1. Mg5CrAs4 (P-3m1): r²SCAN+rVV10 (remark: the magnetic order is undecided) net magnetic moment 0.37 μB/formula unit
2. NO3Br (P21): r²SCAN+D4 net magnetic moment 0.00 μB/formula unit
3. tetragonal Bi₂PbBa₆ (I4/mmm): r2SCAN net magnetic moment 1.60 μB/formula unit
4. rhombohedral Co₃TaB₂ (R3̄m): r2SCAN net magnetic moment 0.00 μB/formula unit
5. orthorhombic Al₇Ni₅Sc (Imm2): PBE net magnetic moment 0.00 μB/formula unit
6. cubic HfFeF₆ (Fm3̄m): PBEsol (remark: the magnetic order is undecided) net magnetic moment 4.0 μB/formula unit
7. CeNi2Sn2 (I4/mmm): r2SCAN net magnetic moment 0.06 μB/formula unit
8. LuCo2Zn4 (I4/mmm): r2SCAN net magnetic moment 0.00 μB/formula unit
9. orthorhombic MnCuIn₂S₄ (Amm2): LDA (remark: another spin order may be lower) net magnetic moment 4.14 μB/formula unit
10. triclinic AlScMnS₂Se₂ (P1): LDA+U (remark: another spin order may be lower) net magnetic moment 5.00 μB/formula unit
11. hexagonal Zr₃GeB₄ (P6̄m2): PBE net magnetic moment 0.00 μB/formula unit
12. tetragonal Fe₂RaP₂ (I4/mmm): r2SCAN net magnetic moment 0.00 μB/formula unit
13. cubic perovskite SrGeO₃: r2SCAN net magnetic moment 0.00 μB/formula unit
14. Co3Bi (I4/mmm): LDA+SOC (remark: another spin order may be lower) net magnetic moment 2.82 μB/formula unit
15. hexagonal NiTi₂Zr₃Sb₃ (P6₃/mcm): PBE net magnetic moment 0.00 μB/formula unit
16. hexagonal Bi₃Sn₃Zr₁₀ (P6̄2m): r2SCAN net magnetic moment 0.00 μB/formula unit
17. monoclinic ThK₂S₃ (C2/m): r²SCAN+rVV10 net magnetic moment 0.00 μB/formula unit
18. triclinic IrSc₂Lu₄O₁₂ (P1): r²SCAN+rVV10 (remark: another spin order may be lower) net magnetic moment 3.00 μB/formula unit
19. NaSnP (P63mc): rev-vdW-DF2 net magnetic moment 0.00 μB/formula unit
20. hexagonal NbTa₃N₄ (P6̄m2): r2SCAN net magnetic moment 0.00 μB/formula unit
21. Co4VGe (Pmc21): WC (remark: doubtful: the cells may differ in a second way, such as a distortion that only some of them made, so their differences needn't come from the stated change; another spin order may be lower) net magnetic moment 1.23 μB/formula unit
22. CuMg2O3 (P21/c): r²SCAN+U+rVV10 (remark: the magnetic order is undecided) net magnetic moment 1.00 μB/formula unit
23. tetragonal Rh₄CoV₄ (I4/mmm): r2SCAN net magnetic moment 1.23 μB/formula unit
24. rhombohedral PuBa₂Li₂O₆ (R3̄m): r²SCAN+U net magnetic moment 0.00 μB/formula unit
25. PrFe2Si2 (I4/mmm): r2SCAN (remark: 4f moments left out) net magnetic moment 5.11 μB/formula unit
26. rhombohedral Ni₃MnAg₄O₈ (R3̄m): PBE+U net magnetic moment 7.01 μB/formula unit
27. tetragonal Nb₅Ba₂O₉ (P4/mmm): r2SCAN net magnetic moment 0.00 μB/formula unit
28. rhombohedral SnLiCl₃ (R3̄): r²SCAN+rVV10 net magnetic moment 0.00 μB/formula unit
29. Zr2GeTe (R3m): r2SCAN net magnetic moment 0.00 μB/formula unit
30. monoclinic CsTiO₁₀N₃ (P2₁): r²SCAN+rVV10 net magnetic moment 0.00 μB/formula unit
31. tetragonal Sn₂Au₂Sr (P4/nmm): r2SCAN net magnetic moment 0.00 μB/formula unit
32. monoclinic MgCs₂H₄ (C2/m): r2SCAN net magnetic moment 0.00 μB/formula unit